| crystal | space group | functional | specific heat c_v at 298 K [J g⁻¹ K⁻¹] |
|---|---|---|---|
| CdZn2S3 | Cc | DFT (r2SCAN) | 0.402 |